| Formula | Symmetry | Case | Method | Remark | Result | expt. |
|---|---|---|---|---|---|---|
| Sr2Ir2AlSi | P4mm | - | HSE06 | - | formation energy from the elements -0.75 eV/atom | - |
| FeRbBr4 | #11 | - | r2SCAN+U+rVV10 | - | main component Vzz of the EFG tensor at Rb -1.15 ×10²¹ V/m²; (Vxx − Vyy)/Vzz at the Rb site 0.81; unsigned quadrupole coupling constant (QCC) of Rb 3.72 MHz; maximum rubidium nuclear quadrupole resonance (NQR) frequency 2.05 MHz; main component Vzz of the EFG tensor at Fe -0.49 ×10²¹ V/m²; (Vxx − Vyy)/Vzz at the Fe site 0.93 | - |
| kappa-Al2O3 | - | interstitial lithium, under the most favorable growth conditions for the defect | r2SCAN with HSE06 band edges | - | defect formation enthalpy with the Fermi energy at midgap 0.54 eV | - |
| HfLaAs2 | #166 | - | r2SCAN | - | resistivity–mean free path product along the worst axis 18.1 ×10⁻¹⁶ Ω m² | - |
| Zn2Co3Ge2 | #166 | - | r2SCAN | - | B0 151 GPa | - |
| Al2Zn | #164 | - | r2SCAN | - | phonon-limited resistivity at 300 K along the most conductive direction (r2SCAN, with any spin-orbit correction) 3.43 μΩ·cm | - |
| Al2AuY | #63 | - | SevenNet-l3i5 (machine-learned potential) | without LO-TO splitting | highest phonon wavenumber at q = 0 (without LO–TO splitting) 306 cm⁻¹ | - |
| Al5N3P2 | I4/mmm | on the lattice of Al5N3As2 | PBEsol | - | N(E) within ~0.2 eV of EF 0.204 states/eV per atom | - |
| tetragonal AlGaAs2(100) [zincblende (110)] covered by cubic AlP(110), lattice match 3 | - | - | r2SCAN+rVV10 with HSE06 band edges | this method missed its lab check | valence band lineup (AlP measured from AlGaAs2) -0.94 eV; conduction band lineup (AlP measured from AlGaAs2) -0.42 eV | - |
| marcasite CrSb2 | - | - | vdW-DF2 | - | theoretical bandgap energy 0.00 eV | band gap = 0.16 eV (marcasite/loellingite type, 300 to 550 K, thermal gap, from slope Eg/2kT, resistivity vs temperature) |
| Cs6H2ClF3 | C2/m | - | r2SCAN+rVV10 | - | electron band mass 0.81 m0 | - |
| LaDyO3 | #206 | random substitutional alloy | r2SCAN | - | average La–O nearest-neighbor distance 2.43 angstrom; average Dy–O nearest-neighbor distance 2.31 angstrom | - |